formula & symmetry & theory & remark & result \\
\hline
Sc6Sb2As3Te & C2/m & DFT-r2SCAN & - & 11 component of the elastic stiffness tensor in Voigt notation 174 GPa; 12 component of the elastic stiffness tensor in Voigt notation 32.9 GPa; 13 component of the elastic stiffness tensor in Voigt notation 35.0 GPa; 22 component of the elastic stiffness tensor in Voigt notation 144 GPa; 23 component of the elastic stiffness tensor in Voigt notation 63.9 GPa; 33 component of the elastic stiffness tensor in Voigt notation 143 GPa \\
Sc2TiNbGe2 & P-4m2 & DFT-r2SCAN & - & 11 component of the elastic stiffness tensor in Voigt notation 146 GPa; 12 component of the elastic stiffness tensor in Voigt notation 113 GPa; 13 component of the elastic stiffness tensor in Voigt notation 69.1 GPa; 33 component of the elastic stiffness tensor in Voigt notation 223 GPa; 44 component of the elastic stiffness tensor in Voigt notation 68.2 GPa; 66 component of the elastic stiffness tensor in Voigt notation 95.8 GPa \\
YPd8Al4 & I4/mmm & DFT-r2SCAN & - & 11 component of the elastic stiffness tensor in Voigt notation 254 GPa; 12 component of the elastic stiffness tensor in Voigt notation 127 GPa; 13 component of the elastic stiffness tensor in Voigt notation 91.4 GPa; 33 component of the elastic stiffness tensor in Voigt notation 232 GPa; 44 component of the elastic stiffness tensor in Voigt notation 38.2 GPa; 66 component of the elastic stiffness tensor in Voigt notation 61.6 GPa \\
AgBi2SbO6 & R3 & DFT-r2SCAN & elastically unstable & 11 component of the elastic stiffness tensor in Voigt notation 147 GPa; 12 component of the elastic stiffness tensor in Voigt notation 152 GPa; 13 component of the elastic stiffness tensor in Voigt notation 37.6 GPa; 33 component of the elastic stiffness tensor in Voigt notation 70.3 GPa; 44 component of the elastic stiffness tensor in Voigt notation 21.2 GPa; 14 component of the elastic stiffness tensor in Voigt notation -3.1 GPa \\
C11H10CdN2O5 & P-1 & r2SCAN+rVV10 & - & 44 component of the elastic stiffness tensor in Voigt notation 7.5 GPa; 55 component of the elastic stiffness tensor in Voigt notation 14.8 GPa; 66 component of the elastic stiffness tensor in Voigt notation 10.4 GPa; 14 component of the elastic stiffness tensor in Voigt notation 2.4 GPa; 15 component of the elastic stiffness tensor in Voigt notation 0.0 GPa; 16 component of the elastic stiffness tensor in Voigt notation 8.7 GPa \\
C18H24K2O8S2 & P-1 & r2SCAN+rVV10 & - & 44 component of the elastic stiffness tensor in Voigt notation 17.0 GPa; 55 component of the elastic stiffness tensor in Voigt notation 6.0 GPa; 66 component of the elastic stiffness tensor in Voigt notation 5.2 GPa; 14 component of the elastic stiffness tensor in Voigt notation 0.4 GPa; 15 component of the elastic stiffness tensor in Voigt notation -0.7 GPa; 16 component of the elastic stiffness tensor in Voigt notation 2.6 GPa \\
CrSbS3 & Pnma & r2SCAN+rVV10 & - & 11 component of the elastic stiffness tensor in Voigt notation 66.4 GPa; 12 component of the elastic stiffness tensor in Voigt notation 37.2 GPa; 13 component of the elastic stiffness tensor in Voigt notation 28.5 GPa; 22 component of the elastic stiffness tensor in Voigt notation 137 GPa; 23 component of the elastic stiffness tensor in Voigt notation 26.0 GPa; 33 component of the elastic stiffness tensor in Voigt notation 74.9 GPa \\
Zr5Si2Te2 & Cmce & DFT-r2SCAN & - & 44 component of the elastic stiffness tensor in Voigt notation 61.0 GPa; 55 component of the elastic stiffness tensor in Voigt notation 67.9 GPa; 66 component of the elastic stiffness tensor in Voigt notation 53.5 GPa \\